DFT results

Y₂Co(SO₄)₂(TeO₃)₂ (space group P-1, #2) by r2SCAN+U shifted to the HSE06 gap → photon energy hν at the 1 per micron onset of direct absorption 5.04 eV, calculated absorption onset energy minus bandgap 0.45 eV, photon energy hν at the 10 per micron onset of direct absorption 5.87 eV, α_direct at λ = 589 nm 0.00 per μm, limiting efficiency of a 0.5-micrometre-thick solar cell based on the direct absorption spectrum 0.0 %
Cu5Au6Zn (space group P2/m) by r²SCAN → atomic volume 14.7 A^3/atom
Zr2TaNb5O12 (space group P1) by MACE-MPA-0+D3(BJ) (machine-learned potential) → atomic volume 14.2 A^3/atom
Li₇CrN₄ (lithium chromium nitride) (space group P4₂/nmc, #137) by r2SCAN + SOC → Cr orbital magnetic moment (spin quantization axis along c) -0.003 μ_B, orbital contribution to the Cr magnetic moment with spins oriented along the a axis -0.017 μ_B
Mo₂CoCu intermetallic (space group Pmm2, #25) by r2SCAN+rVV10 → atomic volume 13.0 A^3/atom
SrCu₃O₄ (strontium copper oxide) (space group Cmmm, #65) by r²SCAN → F_vib(50 K) 54 meV atom⁻¹, F_vib(100 K) 52 meV atom⁻¹, F_vib(200 K) 40 meV atom⁻¹, F_vib(298 K) 20 meV atom⁻¹, F_vib(600 K) -82 meV atom⁻¹, F_vib(1000 K) -272 meV atom⁻¹
Si2TeSe3 (space group Cm) by r2SCAN+rVV10 → pressure derivative of the band gap -272 meV/GPa, calculated band-gap deformation potential dE_g/d ln V 2.97 eV, calculated slope of the minimum direct gap vs. ln(V/V0) 1.82 eV, bulk modulus 10.9 GPa
Ca₂Rh₃IrAs₄ (calcium rhodium iridium arsenide) (space group P-4m2, #115) by r²SCAN → modulus of rigidity (G) 40.0 GPa, Young's modulus E 109 GPa, lateral contraction ratio ν 0.36, volumetric mass density 8.19 g/cm^3, bulk modulus 133 GPa, A^U 0.25
Bi₄Ge₃O₁₂ (space group I-43d, #220), V_{Ge} defect by r2SCAN with HSE06 band edges → charge-state transition level (0/-) referenced to the VBM 1.65 eV, charge-state transition level (0/-) under the CBM 3.31 eV
CaCuAs (calcium copper arsenide) (space group P6₃/mmc, #194) by PBEsol → lowest zone-center optical phonon frequency (negative if imaginary) 83.07 cm-1
BiHfTaO₆ (bismuth hafnium tantalum oxide) (space group Pna2₁, #33) by r²SCAN → net magnetic moment μ 0.00 μB per atom
Y₅Ru₂Rh intermetallic (space group I4/mcm, #140) by r²SCAN → reflectivity at 450 nm 56 %, reflectivity at 550 nm 53 %, reflectivity at 633 nm 55 %, reflectivity at 650 nm 55 %
Ca₂Rh₂Al intermetallic (space group Immm, #71) by r²SCAN → transition temperature Tc calculated with μ* set to 0.10 0.00 K, transition temperature Tc calculated with μ* set to 0.16 0.00 K
K₃CaNp₂O₉ (potassium calcium neptunium oxide) (space group P-3m1, #164) by HSE06 → calculated Eg 2.34 eV
β-Si₃N₄, Pdᵢ defect by DD-RSH-CAM → charge-state transition level (2+/+) referenced to the VBM 0.91 eV, charge-state transition level (2+/+) under the CBM 6.00 eV, charge-state transition level (+/0) referenced to the VBM 2.86 eV, charge-state transition level (+/0) under the CBM 4.06 eV, charge-state transition level (0/-) referenced to the VBM 6.07 eV, charge-state transition level (0/-) under the CBM 0.85 eV
Li3Tm2ScSe6 (space group C2/m) by HSE06 (remark: 4f levels left out) → calculated Eg 2.33 eV